Calculated properties

* Ni$_2$GeSi (Pmm2): GGA-PBE unit cell volume 50.26 Å³, number of atoms in the cell 4, volume per atom 12.56 Å³
* AgInOS (P3m1): MACE-MPA-0 (machine-learned potential) unit cell volume 81.54 Å³, number of formula units Z 1, volume per atom 20.38 Å³
* ZrZnInAl (Pmmm): optB88-vdW unit cell volume 74.69 Å³, number of formula units Z 1
* Ag$_2$AlSbSe$_4$ (P1): r2SCAN+rVV10 unit cell volume (Z = 1) 203.1 Å³
* KTiO3 (C2/m): r²SCAN unit cell volume (Z = 4) 246.4 Å³
* Zn$_4$SnS$_5$ (R$\bar{3}$m): GGA-PBEsol unit cell volume (hexagonal axes, 30 atoms) 514.9 Å³, volume per atom 17.16 Å³
* rhombohedral perovskite BiAlO$_3$: GGA-PBEsol unit cell volume (hexagonal axes, 30 atoms) 330.0 Å³, volume per atom 11.00 Å³
* NH4HPBr3 (P-1): r2SCAN+D4 unit cell volume 356.2 Å³, number of formula units Z 2, volume per atom 17.81 Å³
* Ti (Fm-3m): MEAM (force field) unit cell volume (4 atoms) 70.60 Å³, volume per atom 17.65 Å³
* HgTe (F-43m): optB88-vdW unit cell volume 301.9 Å³, number of formula units Z 4
* ZrGeO4 (I-4m2): PBEsol+D3(BJ)-ATM unit cell volume 147.7 Å³, number of atoms in the cell 12
* AgCNS (Pnnm): HSE06 unit cell volume 347.6 Å³, number of atoms in the cell 16
* CaZrIrAl (F-43m): GGA-PBEsol unit cell volume 283.9 Å³, number of atoms in the cell 16
* TaNbO$_5$ (I4mm): WC unit cell volume (Z = 2) 263.9 Å³, volume per atom 18.85 Å³
* sudovikovite (PtSe$_2$): rev-vdW-DF2 unit cell volume (3 atoms) 61.75 Å³, volume per atom 20.58 Å³
* HfSnSSe$_3$ (Cm): LDA unit cell volume 283.7 Å³, number of atoms in the cell 12, volume per atom 23.64 Å³
* BaAgLiSe$_2$ (Cmme): r²SCAN unit cell volume 502.6 Å³, number of formula units Z 4, volume per atom 25.13 Å³
* TlUF$_6$ (R$\bar{3}$): revM06 unit cell volume (hexagonal axes) 397.2 Å³, number of atoms in the cell 24, volume per atom 16.55 Å³
* Sn$_2$Hg$_2$SeTe$_3$ (I4/mmm): r²SCAN unit cell volume 462.5 Å³, number of formula units Z 2
* RbHoO$_2$ (R$\bar{3}$m): r²SCAN unit cell volume (hexagonal axes, Z = 3) 202.1 Å³
* Ca2AuO2Br (R-3m): AM05 unit cell volume (hexagonal axes) 355.0 Å³, number of atoms in the cell 18, volume per atom 19.72 Å³
* Nb$_2$CBi$_2$ (R$\bar{3}$m): r²SCAN unit cell volume (hexagonal axes, Z = 3) 322.5 Å³
* Li$_2$PbI$_4$ (C2/m): GGA-PBEsol unit cell volume (14 atoms) 504.8 Å³
* ZrTiS$_4$ (P2$_1$/m): GGA-PBEsol unit cell volume 219.2 Å³, number of formula units Z 2
* HfPd$_5$ (Cmmm): SevenNet-l3i5 (machine-learned potential) unit cell volume 192.0 Å³, number of atoms in the cell 12
* CuSbSn (R$\bar{3}$m): SOGGA11 unit cell volume (hexagonal axes, 18 atoms) 425.0 Å³
* Hf$_4$TiS$_6$Se$_4$ (P3m1): r2SCAN+D3(BJ)-ATM unit cell volume 346.1 Å³, number of formula units Z 1
* La3Mg2Ga (Cmmm): r²SCAN unit cell volume (Z = 2) 357.6 Å³, volume per atom 29.80 Å³
* LiCuO$_2$ (P2$_1$/m): r2SCAN+U+rVV10 unit cell volume 77.60 Å³, number of formula units Z 2, volume per atom 9.700 Å³
* NiAs-type BaO (P6$_3$/mmc): LDA unit cell volume 78.37 Å³, number of formula units Z 2
* Fe$_2$Co$_5$Ni$_5$ (C2/m): EAM (force field) unit cell volume 266.6 Å³, number of formula units Z 2
* TaV$_4$Mo$_5$ (P4/mmm): PET-MAD-S 1.6 (machine-learned potential) unit cell volume 149.8 Å³, number of formula units Z 1, volume per atom 14.98 Å³